Calculated properties

At the r2SCAN+U level, NpThMgO6 (P-31c) shows a d_NN(Np–O) of 2.06 angstrom, a d_NN(Mg–O) of 2.10 angstrom and a d_NN(Th–O) of 2.34 angstrom.

At the r2SCAN+rVV10 level, NpLiCsBr6 (P-31c) shows a d_NN(Li–Br) of 2.74 angstrom, a d_NN(Np–Br) of 2.77 angstrom and a d_NN(Cs–Br) of 3.56 angstrom.

According to r2SCAN+rVV10, C31H41ClCuN5O (P1) has a d_NN(H–Cl) of 2.22 angstrom.

According to r²SCAN, Ga2PtNi3Sc2 (P3m1) has a d_NN(Ni–Ga) of 2.45 angstrom, a d_NN(Pt–Ga) of 2.54 angstrom and a d_NN(Sc–Ni) of 2.60 angstrom.

At the r²SCAN level, Li6Be3B4O12 (P-1) shows a d_NN(B–O) of 1.37 angstrom, a d_NN(Be–O) of 1.61 angstrom and a d_NN(Li–O) of 1.88 angstrom.

At the r2SCAN+rVV10 level, C13H9IN2O6 (P-1) shows a d_NN(C–I) of 2.09 angstrom.

According to r2SCAN+rVV10, PmCs5O4 (Pmmn) has a d_NN(Pm–O) of 2.24 angstrom and a d_NN(Cs–O) of 2.83 angstrom.

At the r²SCAN level, AgBiOS (P4/nmm) shows a d_NN(Bi–O) of 2.33 angstrom and a d_NN(Ag–S) of 2.69 angstrom.